Computed values

Compound	Space group	Functional	Result
Gd2ReO5	P4/n	DFT-r2SCAN	stiffness matrix element C16 6.8 GPa
cubic K2TeBr6	Fm-3m	r2SCAN+rVV10	stiffness matrix element C11 25.3 GPa; stiffness matrix element C12 13.4 GPa; stiffness matrix element C44 10.4 GPa
trigonal Zr4CP2N	P-3m1, trigonal	DFT-r2SCAN	stiffness matrix element C11 312 GPa; stiffness matrix element C12 100 GPa; stiffness matrix element C13 120 GPa; stiffness matrix element C33 364 GPa; stiffness matrix element C44 154 GPa; stiffness matrix element C14 -0.9 GPa
Ti2MoRh	P4/mmm	DFT-r2SCAN	stiffness matrix element C11 255 GPa; stiffness matrix element C12 205 GPa; stiffness matrix element C13 125 GPa; stiffness matrix element C33 335 GPa; stiffness matrix element C44 58.5 GPa; stiffness matrix element C66 61.6 GPa
trigonal BaInMoF6	P-3, trigonal	r2SCAN+U	stiffness matrix element C15 -0.3 GPa
ScFeAl4	Pmma	DFT-r2SCAN	stiffness matrix element C11 153 GPa; stiffness matrix element C12 75.1 GPa; stiffness matrix element C13 54.1 GPa; stiffness matrix element C22 162 GPa; stiffness matrix element C23 68.3 GPa; stiffness matrix element C33 175 GPa
hexagonal Ba3YRu2O9	P63/mmc, hexagonal	DFT-r2SCAN	stiffness matrix element C11 215 GPa; stiffness matrix element C12 80.4 GPa; stiffness matrix element C13 89.7 GPa; stiffness matrix element C33 225 GPa; stiffness matrix element C44 43.4 GPa
tetragonal Pr9Ga4	I4/m, tetragonal	DFT-r2SCAN	stiffness matrix element C16 -1.3 GPa
La2Pt2Ge	Immm	DFT-r2SCAN	stiffness matrix element C11 163 GPa; stiffness matrix element C12 68.5 GPa; stiffness matrix element C13 90.0 GPa; stiffness matrix element C22 169 GPa; stiffness matrix element C23 76.7 GPa; stiffness matrix element C33 147 GPa
Cs2KRh(CN)6	P21/c	DFT-r2SCAN	stiffness matrix element C44 5.2 GPa; stiffness matrix element C55 3.5 GPa; stiffness matrix element C66 7.5 GPa; stiffness matrix element C15 0.1 GPa; stiffness matrix element C25 0.2 GPa; stiffness matrix element C35 1.3 GPa
rhombohedral MgIn2SnO6	R3, rhombohedral	DFT-r2SCAN	stiffness matrix element C15 -2.8 GPa
monoclinic Nb2Mn3Fe	C2, monoclinic	DFT-r2SCAN	stiffness matrix element C46 2.8 GPa
Zr2RuGa8	P4/mmm	DFT-r2SCAN	stiffness matrix element C11 183 GPa; stiffness matrix element C12 66.9 GPa; stiffness matrix element C13 78.7 GPa; stiffness matrix element C33 201 GPa; stiffness matrix element C44 46.2 GPa; stiffness matrix element C66 34.9 GPa
monoclinic LiHoO2	P21/c, monoclinic	DFT-r2SCAN	stiffness matrix element C11 157 GPa; stiffness matrix element C12 85.6 GPa; stiffness matrix element C13 89.1 GPa; stiffness matrix element C22 216 GPa; stiffness matrix element C23 103 GPa; stiffness matrix element C33 203 GPa
monoclinic BaGaAlO4	C2, monoclinic	DFT-r2SCAN	stiffness matrix element C46 1.6 GPa
monoclinic Y3Cu2Ga4	C2/m, monoclinic	DFT-r2SCAN	stiffness matrix element C46 -2.6 GPa
Zn2(O2)F4	C2/m	r2SCAN+rVV10	stiffness matrix element C11 14.9 GPa; stiffness matrix element C12 5.9 GPa; stiffness matrix element C13 8.5 GPa; stiffness matrix element C22 88.6 GPa; stiffness matrix element C23 32.7 GPa; stiffness matrix element C33 81.2 GPa
monoclinic C4H12N2S2Zn	C2/c, monoclinic	r2SCAN+rVV10	stiffness matrix element C46 -0.9 GPa
SrPdAl9	P63/mmc	DFT-r2SCAN	stiffness matrix element C11 108 GPa; stiffness matrix element C12 58.0 GPa; stiffness matrix element C13 50.9 GPa; stiffness matrix element C33 178 GPa; stiffness matrix element C44 42.4 GPa
trigonal Y3ScAl8	P3m1, trigonal	DFT-r2SCAN	stiffness matrix element C11 182 GPa; stiffness matrix element C12 36.9 GPa; stiffness matrix element C13 48.2 GPa; stiffness matrix element C33 151 GPa; stiffness matrix element C44 70.2 GPa; stiffness matrix element C14 -1.0 GPa
triclinic (C6H4O2)(C6I2F4)	P-1, triclinic	r2SCAN+rVV10	stiffness matrix element C11 21.3 GPa; stiffness matrix element C12 8.9 GPa; stiffness matrix element C13 12.6 GPa; stiffness matrix element C22 15.1 GPa; stiffness matrix element C23 10.2 GPa; stiffness matrix element C33 20.6 GPa
monoclinic Ta4Ru5Rh	C2/m, monoclinic	DFT-r2SCAN	stiffness matrix element C46 -26.1 GPa
Zr2V4Al3N3	C2/c	DFT-r2SCAN	stiffness matrix element C44 127 GPa; stiffness matrix element C55 127 GPa; stiffness matrix element C66 131 GPa; stiffness matrix element C15 -6.1 GPa; stiffness matrix element C25 -10.2 GPa; stiffness matrix element C35 3.3 GPa
HfTa5	Cmmm	DFT-r2SCAN	stiffness matrix element C44 78.7 GPa; stiffness matrix element C55 67.6 GPa; stiffness matrix element C66 45.6 GPa
orthorhombic Al2Se2S	Imm2, orthorhombic	r2SCAN+rVV10	stiffness matrix element C11 101 GPa; stiffness matrix element C12 4.9 GPa; stiffness matrix element C13 21.6 GPa; stiffness matrix element C22 90.0 GPa; stiffness matrix element C23 23.1 GPa; stiffness matrix element C33 47.3 GPa
monoclinic Fe6O7F5	C2, monoclinic	r2SCAN+U	stiffness matrix element C46 23.5 GPa
hexagonal Sc2NbZn6	P6/mmm, hexagonal	DFT-r2SCAN	stiffness matrix element C11 219 GPa; stiffness matrix element C12 54.7 GPa; stiffness matrix element C13 62.4 GPa; stiffness matrix element C33 155 GPa; stiffness matrix element C44 69.7 GPa
monoclinic Pd3Cu2Ga4	C2/m, monoclinic	DFT-r2SCAN	stiffness matrix element C46 -7.3 GPa
triclinic NaFe2(HPO4)(PO4)	P-1, triclinic	r2SCAN+U	stiffness matrix element C24 6.4 GPa; stiffness matrix element C25 -1.0 GPa; stiffness matrix element C26 9.4 GPa; stiffness matrix element C34 1.2 GPa; stiffness matrix element C35 -8.5 GPa; stiffness matrix element C36 1.4 GPa
monoclinic Ir2Cu3Zn4	C2/m, monoclinic	DFT-r2SCAN	stiffness matrix element C11 259 GPa; stiffness matrix element C12 158 GPa; stiffness matrix element C13 113 GPa; stiffness matrix element C22 227 GPa; stiffness matrix element C23 138 GPa; stiffness matrix element C33 260 GPa
sodalite-type Ca4Al6O13	-	DFT-r2SCAN	stiffness matrix element C11 141 GPa; stiffness matrix element C12 80.9 GPa; stiffness matrix element C44 39.4 GPa
hexagonal ordered Sr0.5Ca0.5Pd2Sn	P-6m2, hexagonal	DFT-r2SCAN	stiffness matrix element C11 144 GPa; stiffness matrix element C12 64.8 GPa; stiffness matrix element C13 21.6 GPa; stiffness matrix element C33 45.9 GPa; stiffness matrix element C44 22.2 GPa